Computed values

Task: estimate the rVV10 result for Hf$_3$STe$_3$Se$_2$ (P1).
Answer: density of states within about 0.4 eV of the Fermi level 0.174 states/eV per atom and energy of mixing from Hf3SSe5 and Hf3STe5 in the R3 structure 6.192 meV/atom

Q: What does DFT (r2SCAN) give for Mg$_3$CdO$_4$ (Pmn2$_1$) (remark: signs depend on the cell's orientation)?
A: The electrons' part of the Pockels coefficient (r33) is -1.49 pm/V, the electrons' part of the Pockels coefficient (r13) is 0.46 pm/V, the electrons' part of the Pockels coefficient (r23) is 0.48 pm/V, the electrons' part of the Pockels coefficient (r42) is 0.46 pm/V and the electrons' part of the Pockels coefficient (r51) is 0.45 pm/V.

Q: What does r2SCAN+rVV10 give for YInGa$_2$Br$_6$ (R3)?
A: The electron mass (in the ab plane) is 2.4 m_e and the electron mass (along c) is 1.5 m_e.

Task: estimate the r2SCAN+U result for KUNb$_6$Cl$_{18}$ (R3).
Answer: electrons per atom (filled shells, K 3p) 6.0, band centre from the valence band top (filled shells, K 3p) -14.70 eV, electrons per atom (filled shells, U 6d) 1.6, electrons per atom (filled shells, U 5f) 3.2, band centre from the valence band top (filled shells, U 5f) -0.07 eV and electrons per atom (filled shells, Nb 4d) 3.7

Q: What does r2SCAN with HSE06 band edges give for antisite Zn on the Ca sublattice (Zn$_\text{Ca}$) in Ca$_5$ZnO$_6$ (C2/m) (4g site at (0, 0.34, 0), under growth conditions most favorable to the defect) (remark: further charges may be stable)?
A: The formation energy with Fermi level at valence band top (charge +1) is -0.69 eV and the formation energy with Fermi level at valence band top (charge 0) is 0.28 eV.

Q: What does r2SCAN+rVV10 give for Mg$_2$CdSe$_3$ (Cc)?
A: The volume is 27 Å³/atom.

Task: estimate the DFT (r2SCAN) result for FeNi$_4$Zn$_3$ (P4/mmm).
Answer: bulk modulus 165 GPa

Q: What does DFT (r2SCAN) give for Zr$_4$CrBi$_2$ (I4/mcm)?
A: The net moment is 0.0 μB/atom.